Compound & Symmetry & System & Theory & Binding energy relative to the valence band maximum [eV] & Core-level shift [eV] & Initial-state contribution to the core-level shift [eV] & Relaxation contribution to the binding energy shift [eV] \\
\hline
monoclinic ZnBe₂Se₃ & Cc, No. 9 & 1s core orbital of beryllium, reference: beryllium, in space group 194 & r²SCAN & 112.17 & 0.37 & -0.16 & 0.53 \\